{"formula": "Cl6Cu2Te", "sg": "R-3", "xc": "SevenNet-0+D3(BJ) (machine-learned potential)", "cell volume V (hexagonal axes) [Å³]": 642.6, "number of formula units Z": 3}
{"formula": "Ga6NP4As", "sg": "R3", "xc": "GFN1-xTB (tight binding)", "unit cell volume (hexagonal axes, Z = 3) [Å³]": 754.8, "volume per atom [Å³]": 20.97}
{"formula": "Br6CrMo", "sg": "P4_2/m", "xc": "r2SCAN+U+rVV10", "volume of the unit cell [Å³]": 474.2, "number of formula units Z": 2}
{"formula": "MoN4Zn4", "sg": "I-4", "xc": "r²SCAN", "unit-cell volume [Å³]": 220.7, "number of formula units Z": 2}
{"formula": "AlLaO3", "sg": "Imma", "xc": "MACE-MPA-0 (machine-learned potential)", "unit cell volume (Z = 4) [Å³]": 223.5}
{"formula": "AsPtY", "sg": "P6_3mc", "xc": "GGA-PBEsol", "volume of the conventional unit cell [Å³]": 118.1, "number of atoms in the cell": 6}
{"formula": "Pt7Zr", "sg": "I4/mmm", "xc": "r²SCAN", "unit cell volume [Å³]": 253.7, "number of atoms in the cell": 16}
{"formula": "C2Li2MgN4", "sg": "P-3m1", "xc": "HSE", "volume of the unit cell [Å³]": 95.67, "number of atoms in the cell": 9, "volume per atom [Å³]": 10.63}
{"formula": "F6RbTa", "sg": "P6_3/mmc", "xc": "GGA-PBE", "cell volume V (16 atoms) [Å³]": 435.5}
{"formula": "NaH2BCO5", "sg": "P-1", "xc": "r2SCAN+rVV10", "cell volume V (20 atoms) [Å³]": 179.2, "volume per atom [Å³]": 8.960}
{"formula": "As6In7P", "sg": "R3m", "xc": "GGA-PBEsol", "unit cell volume (hexagonal axes) [Å³]": 1167, "number of atoms in the cell": 42}
{"formula": "AlGa3Mg4Se6Te4", "sg": "Cm", "xc": "BEEF-vdW", "volume of the unit cell [Å³]": 991.3, "number of atoms in the cell": 36, "volume per atom [Å³]": 27.54}